DFT results

TaRh2Cu in Fm-3m; DFT-r2SCAN; elastic stiffness C11 274 GPa; elastic stiffness C12 235 GPa; elastic stiffness C44 130 GPa
Na<sub>2</sub>Sn<sub>3</sub>F<sub>8</sub> in P1; DFT-r2SCAN; theoretical lowest direct bandgap 3.50 eV; theoretical electronic band gap E<sub>g</sub> with SOC included 3.39 eV
Ba<sub>2</sub>AgAu<sub>2</sub> in C2/m; DFT-r2SCAN; Ba 5d PDOS at E<sub>F</sub> (states/eV/Ba atom) 0.76; Ag 4d PDOS at E<sub>F</sub> (states/eV/Ag atom) 0.025; Au 5d PDOS at E<sub>F</sub> (states/eV/Au atom) 0.040
C<sub>16</sub>H<sub>28</sub>CoN<sub>10</sub>O<sub>10</sub> in P-1; r²SCAN+rVV10 shifted to the HSE06 gap; n(0) 1.59; electronic contribution to the dielectric constant 2.52; refractive index n (λ = 589 nm) 1.60; static electronic birefringence 0.122; birefringence at 589 nm 0.128; Abbe coefficient 64
TmB2C2 in P4/mbm; DFT-r2SCAN; formation energy -0.53 eV per atom
Cs2LaCeS4 in P2/m; r²SCAN+rVV10 shifted to the HSE06 gap; refractive index at 589 nm normal to the ab plane 2.00; refractive index for 589 nm light polarised parallel to the b-axis 2.07; refractive index along the a axis at 589 nm 2.07
TiFeAl5 in P4/mmm; DFT-r2SCAN (remark: The state that began with all its spins parallel has moments of quite other sizes, and lies 59 meV per spin above this order in r2SCAN, which is far less than in the model. So its spins don't follow the model, and none of these values can be relied on); site-averaged Fe spin moment (incl. induced contributions) 1 μB
C<sub>5</sub>Cl<sub>3</sub>MnO<sub>5</sub>Sn in P2<sub>1</sub>/c, ε<sub>biax</sub> = -1% in the (001) plane; rVV10; strain energy per atom 0.305 meV/atom; mean biaxial stress (tension positive) -0.252 GPa
Au<sub>2</sub>Cu<sub>2</sub>SnSb in I4mm, ε<sub>biax</sub> = -1% in the (001) plane; r²SCAN+SOC; N(E) within ~0.2 eV of E<sub>F</sub> 0.303 states/eV per atom
K<sub>2</sub>PrSmS<sub>4</sub> in P2/m; r²SCAN+rVV10 shifted to the HSE06 gap (remark: 4f levels left out); optical absorption edge at 1 μm⁻¹ (direct transitions only) 3.58 eV; theoretical absorption threshold measured from the band-gap energy 0.47 eV; optical absorption edge at 10 μm⁻¹ (direct transitions only) 3.71 eV; coefficient of direct absorption for 589 nm light 0.00 per μm; photovoltaic efficiency limit of a 0.5 μm film from direct optical transitions 0.9 %
Ba<sub>2</sub>PtHfO<sub>6</sub> in Fm-3m, T/K = 300; DFT-r2SCAN; median mean free path (MFP) of heat-conducting phonons 28 nm; median group speed of heat-conducting phonon modes 2.8 km/s; median phonon lifetime (heat-carrying modes) 12 ps
1T-Gd<sub>2</sub>CCl<sub>2</sub> in P-3m1; r²SCAN+rVV10; centroid of the Gd-projected phonon DOS 120 cm⁻¹; centroid of the C-projected phonon DOS 389 cm⁻¹; centroid of the Cl-projected phonon DOS 179 cm⁻¹
Pd<sub>7</sub>Ga<sub>3</sub> in C2/m; DFT-r2SCAN; K<sub>0</sub> 168 GPa
potassium zinc phosphide KZn4P3 in R-3m, zinc antisite on the phosphorus site, Wyckoff site 3b, x = 0, y = 0, z = 0.5, growth conditions minimizing the defect formation energy; r²SCAN with HSE06 band edges (remark: further charges may be stable); E<sub>form</sub> at the VBM (q = 0) 1.11 eV; E<sub>form</sub> at the VBM (q = -1) 1.27 eV; E<sub>form</sub> at the VBM (q = -2) 2.55 eV; E<sub>form</sub> at the VBM (q = -3) 3.70 eV
YScRh in P2<sub>1</sub>/m; DFT-r2SCAN; electric field gradient (EFG) V<sub>zz</sub> at rhodium nuclei -12.8 ×10²¹ V/m²; η of the EFG at Rh 0.28
sinoite (disilicon dinitride oxide), V<sub>O</sub>–B<sub>Si</sub> center; DFT-HSE06; magnetic moment (q = +1) 0 μB; magnetic moment (q = 0) 1 μB; magnetic moment (q = -1) 0 μB